First-principles data

## RbCoNbSe₃ (rubidium cobalt niobium selenide) [P2₁/m, no. 11]
DFT (r2SCAN) results
dNN(Co–Se): 2.37 Å
dNN(Nb–Se): 2.54 Å
dNN(Rb–Se): 3.36 Å

## Rh₂SiSe₅ [P1̄, no. 2]
r2SCAN+rVV10 results
mean atomic volume: 20 Å^3/atom

## SnCa₂O₂S₂ [C2/m, no. 12], at 300 K
DFT (r2SCAN) results
a-axis phonon thermal conductivity κph: 3.4 W m⁻¹ K⁻¹
lattice thermal conductivity κl in the b direction: 4.7 W m⁻¹ K⁻¹
c-axis lattice thermal conductivity: 3.4 W m⁻¹ K⁻¹

## Zr₂CoH₅ (zirconium cobalt hydride) [P4/ncc, no. 130], (001) surface plane, terminated by 4 Zr over 4 H and Co and, on the other side, terminated by 4 H over Co
DFT (r2SCAN) results
mean specific surface energy: 2.00 J/m2
tensile surface stress averaged over both faces and all in-plane directions: 1.0 N/m

## Ca₃Au₂Zn₂P₄ (calcium gold zinc phosphide) [P3̄m1, no. 164]
DFT (r2SCAN) results
Au 5d electron count per atom (filled states): 9.5
normalized first moment of the occupied Au 5d projected density of states about EF: -6.08 eV
Zn 3d electron count per atom (filled states): 10
normalized first moment of the occupied Zn 3d projected density of states about EF: -8.38 eV
P 3p electron count per atom (filled states): 4.6
normalized first moment of the occupied P 3p projected density of states about EF: -3.94 eV

## RbLiO₂ (rubidium lithium oxide) [C2/m, no. 12]
DFT (r2SCAN) results
density: 3.65 g/cm3
energy relative to competing phases: 22 meV atom⁻¹
cohesion energy: 3.36 eV per atom

## Ta₂NbC₃ (tantalum niobium carbide) [Immm, no. 71]
DFT (r2SCAN) results
Fermi-level density of states g(EF) in the presence of SOC: 0.31 per eV per atom
cohesive energy with SOC: 8.04 eV per atom

## HfS₃ (hafnium sulfide) [Cmcm, no. 63], As_S, site 8g at 0.2 0.91 0.25
r2SCAN+rVV10 with HSE06 band edges results
ε(0/1-) − Ev: 1.20 eV
Ec − ε(0/1-): 0.59 eV